Calculated properties

- As₂Ti₅ (Pnma, No. 62): r²SCAN+rVV10 (remark: the magnetic order is undecided) site magnetic moment (max.) 0.35 μB, spontaneous magnetization 0.10 T, magnitude of the spin polarisation P at the Fermi energy 16 %